First-principles data

Q: What does r2SCAN+SOC give for BaAl₂Si₂ (Pnma, orthorhombic) (remark: The undoped crystal's own electrons and holes change the coefficient by 10 μV/K or more up to 10²⁰ per cm³ at 300 K, up to 10²⁰ at 600 K and up to 10²¹ at 900 K, and the second set's often at heavier doping and lower temperature too. Those values, of which some even have their sign reversed, hang on the overlap, and on giving electrons and holes the same relaxation time. r2SCAN can close a real gap. HSE06 gives these bands no gap)?
A: The undoped Seebeck coefficient (c, 300 K) is 22 μV/K, the undoped Seebeck coefficient (c, 600 K) is 32 μV/K and the undoped Seebeck coefficient (c, 900 K) is 43 μV/K.

Q: What does r2SCAN+SOC give for CuPt₂S₄ (P2/m, monoclinic) (remark: The undoped crystal's own electrons and holes change the coefficient by 10 μV/K or more up to 10¹⁹ per cm³ at 600 K and up to 10²⁰ at 900 K, and the second set's often at heavier doping and lower temperature too. Those values, of which some even have their sign reversed, hang on the gap, and on giving electrons and holes the same relaxation time. r2SCAN usually makes a gap too narrow. HSE06 gives these bands a gap of 0.98 eV)?
A: The undoped Seebeck coefficient (300 K) is -241 μV/K, the undoped Seebeck coefficient (600 K) is -125 μV/K and the undoped Seebeck coefficient (900 K) is -91 μV/K.

Task: estimate the r2SCAN+SOC result for Sr3AlAs3 (Cmce) (remark: The undoped crystal's own electrons and holes change the coefficient by 10 μV/K or more up to 10¹⁸ per cm³ at 900 K, and the second set's often at heavier doping and lower temperature too. Those values hang on the gap, and on giving electrons and holes the same relaxation time. r2SCAN usually makes a gap too narrow. HSE06 gives these bands a gap of 1.52 eV).
Answer: undoped Seebeck coefficient (600 K) -447 μV/K and undoped Seebeck coefficient (900 K) -404 μV/K

Task: estimate the r2SCAN+SOC result for ZnSiP (C2/m, monoclinic) (remark: The undoped crystal's own electrons and holes change the coefficient by 10 μV/K or more up to 10¹⁹ per cm³ at 300 K, up to 10²⁰ at 600 K and up to 10²⁰ at 900 K, and the second set's often at heavier doping and lower temperature too. Those values, of which some even have their sign reversed, hang on the overlap, and on giving electrons and holes the same relaxation time. r2SCAN can close a real gap. HSE06 gives these bands a gap of 0.37 eV).
Answer: undoped Seebeck coefficient (300 K) -12 μV/K, undoped Seebeck coefficient (600 K) -20 μV/K and undoped Seebeck coefficient (900 K) -40 μV/K

Task: estimate the r2SCAN+SOC result for iridium(IV) sulfide (IrS₂) (Pnma, orthorhombic) (remark: The undoped crystal's own electrons and holes change the coefficient by 10 μV/K or more up to 10¹⁸ per cm³ at 600 K and up to 10²⁰ at 900 K, and the second set's often at heavier doping and lower temperature too. Those values hang on the gap, and on giving electrons and holes the same relaxation time. r2SCAN usually makes a gap too narrow. HSE06 gives these bands a gap of 1.11 eV).
Answer: undoped Seebeck coefficient (600 K) 123 μV/K and undoped Seebeck coefficient (900 K) 101 μV/K

Task: estimate the HSE06+SOC result for Ag₂In₂Te₃S (C2, monoclinic).
Answer: undoped Seebeck coefficient (best conducting, 600 K) -460 μV/K, undoped Seebeck coefficient (best conducting, 900 K) -334 μV/K, undoped Seebeck coefficient (second, 600 K) -575 μV/K, undoped Seebeck coefficient (second, 900 K) -383 μV/K, undoped Seebeck coefficient (third, 600 K) -642 μV/K and undoped Seebeck coefficient (third, 900 K) -426 μV/K

Task: estimate the r2SCAN+SOC result for Ca₅Sb₃F (I4/mcm, tetragonal) (remark: The undoped crystal's own electrons and holes change the coefficient by 10 μV/K or more up to 10¹⁹ per cm³ at 900 K, and the second set's often at heavier doping and lower temperature too. Those values hang on the gap, and on giving electrons and holes the same relaxation time. r2SCAN usually makes a gap too narrow. HSE06 gives these bands a gap of 0.81 eV).
Answer: undoped Seebeck coefficient (600 K) 130 μV/K and undoped Seebeck coefficient (900 K) 75 μV/K

Task: estimate the r2SCAN+SOC result for NiPdSi (P-62m) (remark: The undoped crystal's own electrons and holes change the coefficient by 10 μV/K or more up to 10²¹ per cm³ at 300 K, up to 10²¹ at 600 K and up to 10²¹ at 900 K, and the second set's often at heavier doping and lower temperature too. Those values hang on the overlap, and on giving electrons and holes the same relaxation time).
Answer: undoped Seebeck coefficient (a, 300 K) 5 μV/K, undoped Seebeck coefficient (a, 600 K) 9 μV/K, undoped Seebeck coefficient (a, 900 K) 10 μV/K, undoped Seebeck coefficient (c, 300 K) 17 μV/K, undoped Seebeck coefficient (c, 600 K) 34 μV/K and undoped Seebeck coefficient (c, 900 K) 45 μV/K